Simulation summary

| crystal | space group | theory | remark | result |
|---|---|---|---|---|
| WMo$_{2}$Se$_{6}$ | P$\bar{6}$m2, no. 187 | GFN1-xTB (tight binding) | doubtful: it relaxed to a cell whose proportions differ from the given one's by over 8% | unit cell volume (9 atoms) 181.0 Å³ |
| TiV | R-3m | MEAM (force field) | - | unit cell volume (hexagonal axes, Z = 3) 98.32 Å³ |
| Ca$_{2}$TiSnO$_{6}$ | I4/m, no. 87 | SevenNet-0 (machine-learned potential) | - | volume of the conventional unit cell 244.6 Å³; number of formula units Z 2 |
| Pt$_{3}$Cu$_{4}$ | C2/m, no. 12 | EAM (force field) | - | unit cell volume 175.6 Å³; number of formula units Z 2 |
| Ca$_{2}$Sc$_{2}$O$_{5}$ | Pnnm, no. 58 | r2SCAN | - | conventional cell volume (36 atoms) 439.2 Å³ |
| Cu4MoO5 | I4 | r2SCAN | - | cell volume (20 atoms) 260.4 Å³ |
| Zr$_{2}$Pt$_{2}$N | P$\bar{3}$m1, no. 164 | r2SCAN | - | cell volume (5 atoms) 81.70 Å³ |
| rock salt BaTe | Fm$\bar{3}$m, no. 225 | rev-vdW-DF2 | - | cell volume 342.5 Å³; number of formula units Z 4 |
| TlBi$_{2}$ | P6/mmm, no. 191 | PET-OMAD-S (machine-learned potential) | - | conventional cell volume 91.20 Å³; number of formula units Z 1 |
| Bi$_{2}$O$_{2}$Se | I4/mmm, no. 139 | PBE | - | volume of the conventional unit cell (Z = 2) 194.6 Å³; volume per atom 19.46 Å³ |
| TaNi3 | Pmmn | PET-OMat-S (machine-learned potential) | - | conventional cell volume (8 atoms) 98.27 Å³ |
| Be$_{2}$Zn$_{2}$STe$_{3}$ | Cm, no. 8 | MACE-MPA-0 (machine-learned potential) | - | volume of the unit cell 378.5 Å³; number of formula units Z 2 |